HfTa3Si2 (Fmm2) by r2SCAN meta-GGA => unit cell volume 396.2 Å³, number of formula units Z 4
NaNdO2 (I4_1/amd) by CHGNet 0.3.0 (machine-learned potential) => cell volume 252.0 Å³, number of formula units Z 4
9R Li (R-3m) by MACE-MPA-0 (machine-learned potential) => cell volume (hexagonal axes, 9 atoms) 179.7 Å³
RbCdCl2Br (P4/mmm) by r²SCAN+D3(BJ) => cell volume (5 atoms) 146.9 Å³
orthorhombic ZnGeN2 (Pna2_1) by DFT (PBE) => unit-cell volume 188.4 Å³, number of formula units Z 4, volume per atom 11.78 Å³
Rb2PdH4 (P4_2/mnm) by r2SCAN meta-GGA => unit cell volume 295.0 Å³, number of atoms in the cell 14, volume per atom 21.07 Å³
V3Pb (Cmcm) by MS-PBEl => unit cell volume 254.7 Å³, number of formula units Z 4, volume per atom 15.92 Å³
GeSi3C4 (P-43m) by GFN1-xTB (tight binding) => conventional cell volume 92.03 Å³, number of formula units Z 1